First-principles data

As1 Cd1 K1 in #129 by r²SCAN+rVV10 -> magnetic moment 0.00 μB/formula unit
Cu1 N3 Zr2 in #194 by r²SCAN -> magnetic moment 0.00 μB/formula unit
Ag7 Cd4 S16 Si4 Zn1 in #1 by r²SCANh -> magnetic moment 0.00 μB/formula unit
Mo1 O5 V1 in #85 by GGA-PBEsol (remark: other calculations of this phase find no net moment) -> magnetic moment 0.61 μB/formula unit
FrRbGaF5 in Pmmm by r²SCAN -> magnetic moment 0.00 μB/formula unit
Cl2 Co2 O3 Te1 in #11 by r²SCAN+U+rVV10 -> magnetic moment 0.00 μB/formula unit
Ca1 La2 Mo1 O6 in #148 by GGA-PBE (remark: another spin order may be lower) -> magnetic moment 2.0 μB/formula unit
Sn3 Y5 in #193 by BEEF-vdW -> magnetic moment 0.00 μB/formula unit
F2 Mg2 O1 in #164 by r²SCAN -> magnetic moment 0.00 μB/formula unit
N1 Y3 Zn1 in #221 by r²SCAN -> magnetic moment 0.00 μB/formula unit
Cd1 Cu4 S8 Sn2 Zn1 in #111 by r²SCAN -> magnetic moment 0.00 μB/formula unit
LuI3 in R-3 by GGA-PBE -> magnetic moment 0.00 μB/formula unit
Nb4SiC2 in P63/mmc by r²SCAN -> magnetic moment 0.00 μB/formula unit
CuHg2BSe4 in I-42m by r²SCAN -> magnetic moment 0.00 μB/formula unit
Al2 Se7 Si2 in #5 by r²SCAN -> magnetic moment 0.00 μB/formula unit
Al1 Co1 Hf1 Zn1 in #216 by r²SCAN -> magnetic moment 0.00 μB/formula unit
PdP2O6 in Pmna by GGA-PBE -> magnetic moment 0.00 μB/formula unit
P1 Pt1 Sc1 in #62 by HSE -> magnetic moment 0.00 μB/formula unit
Ni3Pd4 in C2/m by r²SCAN -> magnetic moment 3.92 μB/formula unit
CaIr4Zn8 in I4/mmm by r²SCAN -> magnetic moment 0.00 μB/formula unit
Bi1 Ir1 Ti1 in #216 by r²SCAN+D4 -> magnetic moment 0.00 μB/formula unit
Br3 Mo1 in #59 by r²SCAN+U+rVV10 (remark: in its own antiferromagnetic order) -> magnetic moment 0.00 μB/formula unit
Pd1 Sc1 Y2 in #123 by r²SCAN -> magnetic moment 1.89 μB/formula unit
MnHgSeTe in P3m1 by MS2 (remark: not the ground state) -> magnetic moment 4.98 μB/formula unit